Simulation summary

Mg₆LaSc (P4/mmm, tetragonal) was studied in DFT (PBEsol), where its unit cell volume equals 191.6 Å³, its number of formula units Z equals 1 and its volume per atom equals 23.95 Å³.
Within r2SCAN meta-GGA, Zr3IrPdIn3 (P-6) is found to have a unit cell volume of 163.6 Å³, a number of atoms in the cell of 8 and a volume per atom of 20.45 Å³.
Within PET-MAD-S 1.6 (machine-learned potential), TaNbP2 (P3m1) is found to have a unit cell volume of 77.67 Å³, a number of formula units Z of 1 and a volume per atom of 19.42 Å³.
Within DFT (PBE), CdAg₂ (Fd-3m, cubic) is found to have a volume of the unit cell of 483.7 Å³ and a number of atoms in the cell of 24.
Within revPBE, ReCl₃ (R-3m, rhombohedral) (remark: it relaxed far from the starting structure) is found to have a cell volume V (hexagonal axes, 72 atoms) of 2853 Å³ and a volume per atom of 39.62 Å³.
Within r2SCAN meta-GGA, CoNbSi2 (Pmmm) is found to have a volume of the conventional unit cell (Z = 1) of 52.12 Å³ and a volume per atom of 13.03 Å³.
Within HSE06 hybrid DFT, Cs₃AuBr₂ (Immm, orthorhombic) is found to have a unit cell volume (Z = 2) of 604.2 Å³.
Within PET-OMat-S (machine-learned potential), Ta₄NiCo (I422, tetragonal) is found to have a unit cell volume of 186.9 Å³ and a number of atoms in the cell of 12.
OsAlSi (P2₁3, cubic) was studied in DFT (PBE), where its conventional cell volume equals 193.4 Å³ and its number of formula units Z equals 4.
Within r2SCAN meta-GGA, LaInO₃ (P6₃cm, hexagonal) is found to have a unit cell volume of 470.7 Å³, a number of atoms in the cell of 30 and a volume per atom of 15.69 Å³.
Within MACE-MPA-0 (machine-learned potential), Ti₃MoN₄ (R-3m, rhombohedral) is found to have a volume of the conventional unit cell (hexagonal axes) of 234.3 Å³ and a number of formula units Z of 3.
Within HSE06 hybrid DFT, KLaHf₂O₆ (P4/mmm, tetragonal) is found to have a unit-cell volume (10 atoms) of 136.6 Å³ and a volume per atom of 13.66 Å³.
Within HSE06 hybrid DFT, K₂HgSiSSe₃ (Cm, monoclinic) is found to have a conventional cell volume of 459.9 Å³ and a number of atoms in the cell of 16.
Within DFT (PBEsol), Sr₂MgTeO₆ (C2/m, monoclinic) is found to have a cell volume V of 248.6 Å³ and a number of atoms in the cell of 20.
Within DFT (PBEsol), ordered In₀.₅Al₀.₅N (P-6m2, hexagonal) is found to have a unit-cell volume (4 atoms) of 50.35 Å³.
Within r²SCAN+SOC, ordered In₀.₅Ga₀.₅Se₀.₂₅S₀.₇₅ (Pm, monoclinic) is found to have a unit cell volume (8 atoms) of 234.7 Å³.
Within HSE06+D3, IrPSe (Pca2₁, orthorhombic) is found to have a unit-cell volume of 189.1 Å³ and a number of formula units Z of 4.
Li₃SbTe₄ (Amm2, orthorhombic) was studied in PET-OMat-S (machine-learned potential), where its unit cell volume (16 atoms) equals 415.5 Å³ and its volume per atom equals 25.97 Å³.
Within r2SCAN meta-GGA, Zr₃RuGa₃Ge₂ (P-62m, hexagonal) is found to have a cell volume of 155.9 Å³ and a number of formula units Z of 1.
Within DFT (PBEsol), NbTa₂VC₃ (R3m, rhombohedral) is found to have a cell volume (hexagonal axes) of 242.3 Å³ and a number of formula units Z of 3.
ScNbGe₂ (Pmn2₁, orthorhombic) was studied in r²SCAN+rVV10, where its conventional cell volume equals 139.4 Å³ and its number of formula units Z equals 2.
CdTi₂C (R-3m, rhombohedral) was studied in DFT (PBEsol), where its unit cell volume (hexagonal axes, Z = 3) equals 174.2 Å³.
Within MACE-MPA-0 (machine-learned potential), Hf₃ZrIn₃ (P6₃/m, hexagonal) is found to have a volume of the unit cell of 311.0 Å³ and a number of formula units Z of 2.
Within PET-MAD-S 1.6 (machine-learned potential), TiNbGeSi₃ (C222, orthorhombic) is found to have a volume of the conventional unit cell (24 atoms) of 351.0 Å³ and a volume per atom of 14.62 Å³.
Within PBE+D3(BJ), PtTa2P3F3 (Cm) is found to have a conventional cell volume (Z = 2) of 289.1 Å³.
Li₂SnWO₆ (R3, rhombohedral) was studied in r2SCAN meta-GGA, where its cell volume V (hexagonal axes, 30 atoms) equals 312.2 Å³.
Zr₃ReIn (I4mm, tetragonal) was studied in r2SCAN meta-GGA, where its cell volume V (10 atoms) equals 207.7 Å³.
TaNb2MoCo8 (P3m1) was studied in HISS (remark: doubtful: the cell isn't fully relaxed), where its unit cell volume equals 163.2 Å³ and its number of formula units Z equals 1.
Within r²SCAN+rVV10, NaO2 (Pnnm) is found to have a conventional cell volume (6 atoms) of 77.10 Å³.
Cs₃GaF₆ (Fm-3m, cubic) was studied in DFT (PBE), where its unit cell volume (Z = 4) equals 875.2 Å³ and its volume per atom equals 21.88 Å³.
Within r²SCAN+rVV10, La₄YTe₅ (I4/mmm, tetragonal) is found to have a unit-cell volume (20 atoms) of 655.8 Å³.
Within r2SCAN meta-GGA, Hf₂Rh₅Sb (Pbam, orthorhombic) is found to have a cell volume (Z = 2) of 253.3 Å³.